Calculated properties

compound, space group, case, method, remark, result
Tl4FeCl6, Cc, -, r2SCAN+U+rVV10, -, θCW -2.6 K
Ca5SnS6, "C2/m, No. 12", -, r2SCAN, without LO-TO splitting, maximum zone-center phonon frequency (no LO-TO splitting) 261 cm-1
AuRhSnS3, Cmcm, -, HSE06, -, calculated energy band gap 0.00 eV
MgAl2TiO6, "R3, No. 146", Li-on-Mg substitution, r2SCAN with HSE06 band edges, further charges may be stable, (−/0) acceptor level above the valence band 1.25 eV; (−/0) acceptor level below the conduction band 3.99 eV
MgB12C2, C2/c, -, r2SCAN, -, distance to the convex hull 0.0 meV/atom; cohesive energy 6.28 eV per atom; ρ_calc 2.67 g/cm3
IrPd, "I4_1/amd, No. 141", with the lattice vectors of IrNi, LDA, -, average DOS within approximately ±0.2 eV of the Fermi level 0.839 states/eV per atom; average band velocity magnitude at EF 5.132 10⁵ m/s
AgCrZrS4, Imma, at 300 K, r2SCAN, -, phonon frequency below which 50% of the heat is carried 39 cm-1; phonon frequency below which 90% of the heat is carried 149 cm-1
InSnICl2, "P1, No. 1", -, r2SCAN+rVV10, -, calculated energy band gap 2.21 eV
Pm-3m K3OI(100) on P21/c La2Si2O7(011), -, -, r2SCAN+rVV10 with HSE06 band edges, -, VBO (K3OI − La2Si2O7) 1.84 eV; CBO (K3OI − La2Si2O7) -2.75 eV
Na4CdTeO6, "C2, No. 5", -, r2SCAN, -, formation enthalpy -1.66 eV per atom
Pt3Ni2Au, "P4/mmm, No. 123", -, PBEsol, -, net spin moment 0.37 μB/atom
NiAu2GeO4, "P2/m, No. 10", T/K = 300, r2SCAN+U, -, third-order force as a percentage of the second-order force for classical thermal displacements 16; 100 × τ_4ph⁻¹/τ_total⁻¹ for heat-carrying modes 14; coherence contribution to lattice thermal conductivity in percent 1